When a neutral missing iodine atom (VI) (next to 3 In, 1 Rb and 2 Tl) in monoclinic RbTlIn$_2$I$_4$ (No. 10) (32-atom supercell, referenced to the pure elements) is calculated with HSE06, the E$_{form}$ is 2.85 eV.
When a neutral Sb-on-Al antisite in Al2BiSbO8 (Cmmm) (24-atom cell, from the pure elements) is calculated with r2SCAN, the E$_{form}$ is 5.42 eV.
We ran r2SCAN on a neutral aluminum antisite on the indium site (AlIn) (next to 4 Sb) in triclinic In$_3$Al$_3$P$_2$Sb$_4$ (No. 1) (24-atom supercell, referenced to the pure elements) and found that its E$_{form}$ is -0.36 eV.
When a neutral missing nitrogen atom (VN) (next to 2 In, 2 Sc and 2 Y) in tetragonal Y$_2$Sc$_5$InN$_8$ (No. 123) (32-atom supercell, referenced to the pure elements) is calculated with r²SCAN+D3(BJ)-ATM, the E$_{form}$ is 2.55 eV.
We ran AM05 on a neutral missing nickel atom (VNi) (site 2 of 3) in hexagonal CoNi$_7$ (No. 187) (24-atom supercell, Ni-rich conditions) (remark: doubtful: it includes the strain energy of another functional's geometry) and found that its E$_{form}$ is 2.20 eV.
We ran PBEsol on a neutral missing selenium atom (VSe) (next to 6 Sn) in trigonal SrSn$_2$Se$_3$ (No. 164) (24-atom supercell, referenced to the pure elements) and found that its E$_{form}$ is 2.32 eV.
We ran PBEsol on a neutral missing vanadium atom ($\mathrm{Va_{V}}$) (next to 13 V and 1 Zn) in rhombohedral V$_7$Zn (No. 166) (32-atom supercell, Zn-rich conditions) and found that its E$_{form}$ is 2.93 eV.
When a neutral Hg vacancy in BaHg2 (Imma) (24-atom cell, Ba-rich) is calculated with PBEsol, the E$_{form}$ is 0.28 eV.
We ran BLYP on a neutral Cu vacancy in Ba2CuAuO4 (P4/mmm) (32-atom cell, from the pure elements) (remark: doubtful: it includes the strain energy of another functional's geometry) and found that its E$_{form}$ is 2.22 eV.
We ran PET-OMat-S+D3(BJ) (machine-learned potential) on a neutral Rb vacancy (site 2 of 2) in Rb2TlInO4 (P2/m) (32-atom cell, from the pure elements) and found that its E$_{form}$ is 2.81 eV.
We ran r2SCAN on a neutral missing gold atom (VAu) (next to 2 Sb and 4 Sn) in tetragonal Au$_3$SnSb$_2$ (No. 139) (30-atom supercell, referenced to the pure elements) and found that its E$_{form}$ is 1.14 eV.
When a neutral missing silicon atom (VSi) in tetragonal FeSi$_2$ (No. 123) (Si-rich conditions) is calculated with r2SCAN, the E$_{form}$ is 1.27 eV.
When a neutral N vacancy in Zr4GaSnN2 (P-6m2) (32-atom cell, from the pure elements) is calculated with r2SCAN (remark: doubtful), the E$_{form}$ is 4.43 eV.
When a neutral niobium antisite on the zirconium site (NbZr) (next to 1 C and 5 N) in tetragonal Zr$_5$NbCN$_5$ (No. 123) (48-atom supercell, referenced to the pure elements) is calculated with SevenNet-0 (machine-learned potential), the E$_{form}$ is 1.31 eV.
When a neutral tin antisite on the germanium site (SnGe) (site 1 of 5) in triclinic ordered Sn$_{0.3125}$Ge$_{0.3125}$Si$_{0.375}$ (No. 1) (32-atom supercell, referenced to the pure elements) is calculated with rev-vdW-DF2 (remark: doubtful: it includes the strain energy of another functional's geometry), the E$_{form}$ is 0.29 eV.
We ran PBEsol on a neutral missing rubidium atom (VRb) in monoclinic CsRbK$_2$Cl$_4$ (No. 10) (32-atom supercell, referenced to the pure elements) and found that its E$_{form}$ is 5.13 eV.
When a neutral iron antisite on the cobalt site (FeCo) (next to 12 Co) in cubic FeCo$_7$ (No. 225) (32-atom supercell, Fe-rich conditions) is calculated with r²SCAN+rVV10, the E$_{form}$ is 0.00 eV.
When a neutral missing silicon atom (VSi) (site 7 of 8) in orthorhombic SnGe$_2$Si$_4$ (No. 44) (28-atom supercell, referenced to the pure elements) is calculated with vdW-DF2 (remark: doubtful: it includes the strain energy of another functional's geometry), the E$_{form}$ is 1.14 eV.
We ran PBEsol on a neutral missing ruthenium atom (VRu) in tetragonal Ti$_5$Ru$_4$Cu (No. 83) (30-atom supercell, referenced to the pure elements) and found that its E$_{form}$ is 2.63 eV.
When a neutral missing silicon atom (VSi) in tetragonal LaCu$_2$GeSi (No. 107) (25-atom supercell, referenced to the pure elements) is calculated with r²SCAN+SOC (remark: doubtful: it includes the strain energy of another functional's geometry), the E$_{form}$ is 2.33 eV.
We ran MACE-MPA-0 (machine-learned potential) on a neutral missing oxygen atom (VO) (3-fold site) in rhombohedral Sc$_6$BiO$_{12}$ (No. 148) (38-atom supercell, referenced to the pure elements) and found that its E$_{form}$ is 0.48 eV.
When a neutral missing carbon atom (VC) in rhombohedral ordered Zr$_{0.75}$Ti$_{0.25}$C (No. 166) (C-rich conditions) is calculated with r2SCAN, the E$_{form}$ is 0.80 eV.
We ran HSE06 on a neutral gallium antisite on the titanium site (GaTi) in hexagonal TiGa$_6$ (No. 194) (28-atom supercell, Ga-rich conditions) (remark: doubtful: it includes the strain energy of another functional's geometry) and found that its E$_{form}$ is 1.42 eV.
When a neutral missing antimony atom (VSb) (4-fold site) in tetragonal Ba$_2$Pd$_4$GaSb$_3$ (No. 115) (30-atom supercell, referenced to the pure elements) is calculated with HSE06 (remark: doubtful: it includes the strain energy of another functional's geometry), the E$_{form}$ is 2.34 eV.
We ran r2SCAN on a neutral missing magnesium atom (VMg) in orthorhombic Ca$_2$MgPd$_2$ (No. 71) (Mg-rich conditions) and found that its E$_{form}$ is 1.40 eV.
When a neutral missing ruthenium atom (VRu) in marcasite-type RuAs$_2$ (Ru-rich conditions) is calculated with r2SCAN, the E$_{form}$ is 3.33 eV.
When a neutral Ti vacancy in TiTa2Nb6 (C2/m) (36-atom cell, from the pure elements) is calculated with PET-OMat-S (machine-learned potential), the E$_{form}$ is 2.66 eV.
When a neutral Pt vacancy in WFe4Pt5 (P4/mmm) (site 2h at 0.5 0.5 0.3, Pt-rich) is calculated with r2SCAN, the E$_{form}$ is 2.24 eV.
We ran r²SCAN+D3(BJ)-ATM on neutral interstitial indium ($\mathrm{In_{i}}$) in orthorhombic ordered In$_{0.8}$Ga$_{0.2}$N (No. 44) (30-atom supercell, referenced to the pure elements) and found that its E$_{form}$ is 5.70 eV.
We ran HSE06 on neutral interstitial aluminum ($\mathrm{Al_{i}}$) in monoclinic Ga$_4$AlAs$_3$Sb$_2$ (No. 8) (30-atom supercell, referenced to the pure elements) (remark: doubtful: it includes the strain energy of another functional's geometry) and found that its E$_{form}$ is 3.02 eV.
We ran PBEsol on a neutral missing rhodium atom (VRh) (next to 8 Al, 2 Co and 4 Rh) in tetragonal RuRh$_3$Co$_2$Al$_6$ (No. 123) (48-atom supercell, referenced to the pure elements) and found that its E$_{form}$ is 2.52 eV.
We ran r2SCAN on a neutral missing nitrogen atom (VN) in rhombohedral Y$_4$N$_3$S (No. 166) (N-rich conditions) and found that its E$_{form}$ is 4.43 eV.